monoclinic Ba2SnPbO6 [C2/m] was studied in r²SCAN, where its cell volume V equals 298.6 Å³ and its number of formula units Z equals 2.
GaAlBN3 [P3m1] was studied in r²SCAN, where its cell volume V (6 atoms) equals 55.62 Å³.
Within TM, trigonal BaSbAsO6 [P312] is found to have a cell volume V of 132.6 Å³, a number of formula units Z of 1 and a volume per atom of 14.73 Å³.
Within GGA-PBE, orthorhombic HgGa [Aem2] is found to have a cell volume V of 392.3 Å³ and a number of atoms in the cell of 16.
Within rVV10, triclinic PtS2Cl6 [P-1] is found to have a cell volume V of 226.4 Å³ and a number of atoms in the cell of 9.
monoclinic GeIrF8 [C2/c] was studied in r²SCAN+rVV10, where its cell volume V equals 482.0 Å³ and its number of formula units Z equals 4.
Within GGA-PBE, Sc5Sn3 [P63/mcm] is found to have a cell volume V (16 atoms) of 377.5 Å³ and a volume per atom of 23.59 Å³.
orthorhombic Ag7Ga [Fmmm] was studied in MACE-MPA-0 (machine-learned potential), where its cell volume V (Z = 4) equals 570.5 Å³.
Within PET-OMat-S (machine-learned potential), orthorhombic Sr2CeO4 [Pbam] is found to have a cell volume V of 233.9 Å³ and a number of atoms in the cell of 14.
monoclinic AlVO4 [C2/m] was studied in MS1, where its cell volume V equals 256.6 Å³ and its number of atoms in the cell equals 24.
Within PBEsol+U, tetragonal SrMg6In2 [P4/mmm] is found to have a cell volume V of 228.2 Å³, a number of atoms in the cell of 9 and a volume per atom of 25.35 Å³.
trigonal Ti3MoAl2 [P-3m1] was studied in GGA-PBEsol, where its cell volume V equals 93.71 Å³ and its number of atoms in the cell equals 6.
cubic ScCuSn [F-43m] was studied in r²SCAN, where its cell volume V equals 238.0 Å³ and its number of atoms in the cell equals 12.
trigonal HfTiS4 [P-3m1] was studied in r²SCAN+D3(BJ)-ATM, where its cell volume V equals 125.8 Å³ and its number of formula units Z equals 1.
Cd3ZnS3Te [R3m] was studied in PBEsol+U, where its cell volume V (hexagonal axes) equals 606.5 Å³ and its number of atoms in the cell equals 24.
tetragonal CdBeS2 [I-42d] was studied in r²SCAN+rVV10, where its cell volume V (16 atoms) equals 301.4 Å³.
Within r²SCAN, rhombohedral Zr2Ta3W [R-3m] is found to have a cell volume V (hexagonal axes, Z = 3) of 355.7 Å³.
orthorhombic W3SiO8 [C222] was studied in SOGGA11, where its cell volume V equals 257.6 Å³ and its number of atoms in the cell equals 24.
cubic TlHg2UCl6 [Fm-3m] was studied in r²SCAN+U, where its cell volume V (40 atoms) equals 1486 Å³.
Within SG4, Sr4Al5Ga [Amm2] is found to have a cell volume V of 581.0 Å³ and a number of atoms in the cell of 20.
trigonal AlSbO4 [P3_221] was studied in SevenNet-l3i5 (machine-learned potential), where its cell volume V equals 289.8 Å³ and its number of atoms in the cell equals 18.
monoclinic Y3ScAl4Ge4 [Cm] was studied in N12, where its cell volume V equals 456.2 Å³ and its number of atoms in the cell equals 24.
tetragonal Rb2TeO4 [P4_122] was studied in r²SCAN, where its cell volume V equals 535.9 Å³, its number of atoms in the cell equals 28 and its volume per atom equals 19.14 Å³.
Within HSE, tetragonal NbVCl6 [I4/mmm] (remark: not the ground state) is found to have a cell volume V of 468.6 Å³ and a number of formula units Z of 2.